DFT results

Cd2Hg4Se3S3 (P1), +2% biaxial strain in the (010) plane; r2SCAN; maximum distance from Se to its first-shell neighbors 2.710 Å; perpendicular strain ε$_{⊥}$ along the (010) normal -2.078 %